DFT results

According to GGA-PBEsol, cubic ordered NaTa$_{0.5}$Nb$_{0.5}$O$_{3}$ (Fm$\bar{3}$m, No. 225) has a volume of the conventional unit cell of 488.7 Å³, a number of atoms in the cell of 40 and a volume per atom of 12.22 Å³.
At the r²SCAN level, rhombohedral Al$_{7}$Ti$_{6}$ (R$\bar{3}$m, No. 166) shows a volume of the conventional unit cell (hexagonal axes) of 626.3 Å³, a number of atoms in the cell of 39 and a volume per atom of 16.06 Å³.
At the GGA-PBE level, trigonal HgAsO$_{3}$ (P$\bar{3}$1m, No. 162) shows a volume of the conventional unit cell (10 atoms) of 164.3 Å³.
At the PET-OMAD-S (machine-learned potential) level, rhombohedral ordered Sc$_{0.5}$In$_{0.25}$Ga$_{0.25}$N (R$\bar{3}$m, No. 166) shows a volume of the conventional unit cell (hexagonal axes) of 265.4 Å³ and a number of atoms in the cell of 24.
At the HSE level, Hf2Zr2GeSi (C2) shows a volume of the conventional unit cell of 231.6 Å³ and a number of formula units Z of 2.
At the MEAM (force field) level, cubic Nb (Fd$\bar{3}$m, No. 227) shows a volume of the conventional unit cell of 447.7 Å³, a number of atoms in the cell of 24 and a volume per atom of 18.65 Å³.
According to r²SCAN, rhombohedral AlLaO$_{3}$ (R$\bar{3}$c, No. 167) has a volume of the conventional unit cell (hexagonal axes, Z = 6) of 327.2 Å³.
At the DFT-LDA level, rhombohedral Bi$_{2}$ZrCa (R$\bar{3}$m, No. 166) shows a volume of the conventional unit cell (hexagonal axes) of 335.2 Å³ and a number of formula units Z of 3.